DFT results

Crystal; Space group; System; Functional; Remark; Result
Cu2CdSnTe4(101) (I-42m) grown on CsPbBr3(010) (Pnma); -; -; r²SCAN+rVV10 with HSE06 band edges; -; valence band step from CsPbBr3 to Cu2CdSnTe4 0.946 eV
Ga1 Mg2 Rh2; P4/mbm; -; DFT-r2SCAN; -; "electric field gradient Vzz at Ga 16.3 ×10²¹ V/m²; ηQ(Ga) 0.00; modulus of the gallium nuclear quadrupole coupling e²Qq/h 67.3 MHz; highest-frequency Ga NQR line 33.6 MHz"
spinel CdIn2O4; -; -; vdW-DF-cx; -; wavenumber of the lowest-lying optical phonon at the Brillouin zone centre (negative if imaginary) 72.99 cm⁻¹
MgCdZn2Te4; I-42m; -; r²SCAN shifted to the HSE06 gap + spin-orbit coupling; -; "theoretical optical absorption onset relative to Eg 0.15 eV; energy at which direct absorption first reaches 10 per micrometre 3.05 eV; direct absorption coefficient at 589 nm 0.75 per μm; photovoltaic efficiency limit of a 0.5 μm film from direct optical transitions 19.5 %"
Li1 O3 Ta1; R3m; -; DFT-r2SCAN; -; "stiffness matrix element C11 288 GPa; stiffness matrix element C12 141 GPa; stiffness matrix element C13 112 GPa; stiffness matrix element C33 246 GPa; stiffness matrix element C44 35.7 GPa; stiffness matrix element C14 8.0 GPa"
Rh2Sn/Cd2SeTe(110) metal-semiconductor junction; -; -; r²SCAN with HSE06 band edges; this method failed its lab check; "electron injection barrier 0.07 eV; hole injection barrier 1.02 eV"
cubic MnZrF6; Fm-3m; (001) plane strained biaxially by +0.5%; PET-OMat-S (machine-learned potential); -; average volume per atom 18 Å³/atom
Au3 Mg4 Pd1; R-3m; -; DFT-r2SCAN; -; "R(450 nm) 80 %; R(550 nm) 85 %; R(633 nm) 82 %; R(650 nm) 81 %"
Al2 Ba3 Si2; Immm; -; DFT-r2SCAN; -; "shear elastic modulus 23.0 GPa; Young modulus 57.3 GPa; Poisson's ratio 0.24; ρ_calc 3.91 g/cm³; bulk modulus 37.0 GPa; AU 0.78"
Al3 Cu5; Cmmm; -; DFT-r2SCAN; -; "absorptive part of the interband relative permittivity at 0.5 eV 56; absorptive part of the interband relative permittivity at 0.75 eV 27; absorptive part of the interband relative permittivity at 1 eV 8.0; absorptive part of the interband relative permittivity at 1.25 eV 4.2; absorptive part of the interband relative permittivity at 1.5 eV 6.0; absorptive part of the interband relative permittivity at 2 eV 25"
Li1 Rb1 Se3 Sn1; P21/m; -; r²SCAN+rVV10; -; "m*h,b 0.38 mₑ; hole effective mass mh* at 2° to the [101] axis 2.3 mₑ; hole effective mass mh* at 2° to the [10−1] axis 16 mₑ"
Fe2 Pd1 Pt1; P2/m; -; HSE03; -; "density of states within about 0.4 eV of the Fermi energy 0.440 states/eV per atom; electron spin polarization in an energy window around EF -56.79 %; maximum local spin moment 3.442 μ_B"
As1 Cl1 Se1; P21/m; -; HSE06+D3(BJ); -; enthalpy of formation -0.4 eV per atom
Ni2 Rh1 Ti1; P4/mmm; -; PBEsol+DMFT; -; "largest local d moment surviving at long times in the paramagnet 0.161 μ_B; largest instantaneous d-electron local moment 1.588 μ_B; quasiparticle mass renormalisation 1.531"
In3 Pt2; P-3m1; -; PET-MAD-S 1.6 (machine-learned potential); -; enthalpy of formation -0.6 eV per atom
Bi1 In1 S2; R-3m; -; r²SCAN+rVV10; -; enthalpy of formation -0.6 eV per atom
Co2RuIr; I-4m2; -; DFT-r2SCAN; -; "R(450 nm) 72 %; R(550 nm) 66 %; R(633 nm) 65 %; R(650 nm) 65 %"
Ag2 S5 Sr2 Zr1; C2/m; -; r²SCAN + spin-orbit coupling; The undoped crystal's own electrons and holes change the coefficient by 10 μV/K or more up to 10¹⁸ per cm³ at 600 K and up to 10¹⁹ at 900 K, and the second set's often at heavier doping and lower temperature too. Those values, of which some even have their sign reversed, hang on the gap, and on giving electrons and holes the same relaxation time. r2SCAN usually makes a gap too narrow. HSE06 gives these bands a gap of 1.16 eV; "300 K thermoelectric power (TEP) without doping -78 uV/K; 600 K thermoelectric power (TEP) without doping -89 uV/K; 900 K thermoelectric power (TEP) without doping -111 uV/K"
B12 F12 K2; C2/c; -; DFT-r2SCAN; -; "mean K Bader volume 20.8 Å3; mean B Bader volume 5.7 Å3; mean F Bader volume 17.1 Å3"
Ca3Ga3SbSi2O14; P321; -; DFT-r2SCAN; -; heat capacity per unit mass at constant volume and 298 K 0.559 kJ/(kg K)
Ir2 S4 Zn1; Fd-3m; -; DFT-r2SCAN; -; "ω_max 406 cm⁻¹; mean phonon frequency 252 cm⁻¹; Debye temperature from the first moment of the phonon density of states 483 K; maximum phonon gap 62 cm⁻¹; E_ZPE 46.8 meV atom⁻¹; heat capacity per unit mass at constant volume and 298 K 0.263 kJ/(kg K)"
GdRh2; Fd-3m; -; DFT-r2SCAN; -; "absorption cross section per unit volume of a small sphere in water from 400 to 700 nm 13 μm²/μm³; absorption cross section per unit volume of a small sphere in water from 700 to 1350 nm 3.0 μm²/μm³"
Ge2 Mn1; P4/mmm; spin-paired calculation; DFT-PBEsol; -; "density of states within about 0.4 eV of the Fermi energy 0.820 states/eV per atom; energy relative to the FM-initialized state 22.58 meV per Mn atom"
Ag1 Ga1 Se4 Zn2; I-42m; for T = 300 K; DFT-r2SCAN; -; "median mean free path of heat carriers 69 nm; median vg (heat carriers) 2.0 km/s; median phonon lifetime (heat-carrying modes) 36 ps"
Cl4 Li1 Tl1; C2/m; -; r²SCAN+rVV10; -; "shear elastic modulus 10 GPa; Young modulus 25 GPa"
Ge12 Pd4 Y1; Im-3; -; DFT-r2SCAN; -; "average net Bader charge per Y atom 1.78 e; average net Bader charge per Pd atom -0.67 e; average net Bader charge per Ge atom 0.08 e"
Ca6 S5; C2/m; -; PET-MAD-S 1.6+D3(BJ) (machine-learned potential); -; compression modulus 53 GPa
Ti3LiAl2; Cmmm; -; DFT-PBEsol; -; compression modulus 97 GPa
Ba1 Fe7 Mn1 O24 Sr7; R3m; -; r²SCAN+U; -; "average net Bader charge per Ba atom 1.57 e; average net Bader charge per Sr atom 1.63 e; average net Bader charge per Mn atom 1.97 e; average net Bader charge per Fe atom 1.96 e; average net Bader charge per O atom -1.20 e"
amorphous Si0.87B0.13O0.648N0.858; -; -; DFT-r2SCAN; a learned potential made the glass; DC dielectric constant 6.350
Ge1 Si6 Sn1; Pm; under +0.75% shear between [100] and [001]; LC-ωPBE; -; theoretical energy band gap 4.7 eV
(110)-oriented In1 Ru2 Ta1 surface; Fm-3m; 4.5-Å-thick slab; BEEF-vdW; -; workfunction 4.8 eV